{"formula": "Bi2 Ca1 Mg1 N6 Zn2", "sg": "P1", "xc": "r²SCAN", "conventional cell volume (Z = 1) [Å³]": 179.3}
{"formula": "YSc3Te8", "sg": "C2", "xc": "GGA-PBEsol", "conventional cell volume (24 atoms) [Å³]": 642.9}
{"formula": "O4 Sc1 Ta1", "sg": "I4₁md", "xc": "GGA-PBE", "conventional cell volume [Å³]": 292.1, "number of formula units Z": 4}
{"formula": "Si2 Ta3 V3", "sg": "R32", "xc": "HSE12s", "conventional cell volume (hexagonal axes) [Å³]": 355.8, "number of formula units Z": 3, "volume per atom [Å³]": 14.83}
{"formula": "Bi1 Sc4 Te3", "sg": "Pmm2", "xc": "r²SCAN", "conventional cell volume (8 atoms) [Å³]": 210.2}
{"formula": "LaHf2CoIr", "sg": "Cmcm", "xc": "r2SCAN+rVV10", "conventional cell volume [Å³]": 415.9, "number of atoms in the cell": 20, "volume per atom [Å³]": 20.79}
{"formula": "Fe4 La2 Sb1 Si3", "sg": "P4mm", "xc": "GGA-PBE", "conventional cell volume (Z = 1) [Å³]": 173.2}
{"formula": "C1 N3 Nb2 Zr2", "sg": "P4mm", "xc": "HSE", "conventional cell volume (8 atoms) [Å³]": 91.00, "volume per atom [Å³]": 11.37}